DFT results

1. AcSbS$_3$ (P2$_1$/c, #14): PET-OMat, harmonic, on a structure that the potential relaxed and DFT didn't ratio of the lowest phonon gap's upper edge to its lower (1 if there is no gap) by a learned potential 1.16, zero-point energy by a learned potential 29.7 meV per atom, vibrational entropy at 298 K by a learned potential 187.5 J/(mol K)